Calculated properties

HSE06 run on cubic TiRuRhIn [F-43m] finished: theoretical E_gap = 0.00 eV
HSE06 run on Cd3InCr8AsSe3S12 [Pm] finished: theoretical E_gap = 1.24 eV
optB88-vdW run on orthorhombic La₂NiSn [Pnma] finished: theoretical E_gap = 0.00 eV
HISS run on rhombohedral AlGa₄NP₄ [R3m], -4.5% (0001) biaxial strain finished: theoretical E_gap = 1.06 eV